According to PET-OMAD-S (machine-learned potential), TaNb₂W₂Ti (space group Cmmm) has a conventional cell volume of 200.1 Å³ and a number of formula units Z of 2.

At the PBE level, ScTaPd₂Sn₂ (space group R3m) shows a conventional cell volume (hexagonal axes, 18 atoms) of 376.6 Å³.

At the r2SCAN+U level, LiMnPd₂O₄ (space group Cccm) shows a conventional cell volume (32 atoms) of 369.3 Å³ and a volume per atom of 11.54 Å³.

At the TM level, ordered Cs₂AuSb₀.₅P₀.₅ (space group Amm2) shows a conventional cell volume of 587.5 Å³ and a number of atoms in the cell of 16.

At the LDA level, Li₂Sn₂Se₃ (space group C2/m) shows a conventional cell volume (Z = 2) of 312.7 Å³ and a volume per atom of 22.33 Å³.

According to HSE06+D3, CaSnS2 (space group P21/m) has a conventional cell volume (Z = 2) of 180.9 Å³ and a volume per atom of 22.61 Å³.

At the PET-OMat-S (machine-learned potential) level, GaAlNP (space group P4̄m2) shows a conventional cell volume (Z = 2) of 123.9 Å³.

According to PBEsol, Mn₂AuNiSb₂ (space group P6̄2m) has a conventional cell volume (18 atoms) of 321.0 Å³.

According to r2SCAN+rVV10, Ba2CuO2I2 (space group I4/mmm) has a conventional cell volume (Z = 2) of 352.4 Å³ and a volume per atom of 25.17 Å³.

At the HSE06 level, NaNbO2 (space group P63/mmc) shows a conventional cell volume (Z = 2) of 86.48 Å³.

At the r²SCAN level, LiAlSiO4 (space group Pna21) shows a conventional cell volume (28 atoms) of 428.1 Å³ and a volume per atom of 15.29 Å³.

According to r2SCAN+rVV10, Sr₂PdCu (space group P2₁/m) has a conventional cell volume of 217.7 Å³ and a number of formula units Z of 2.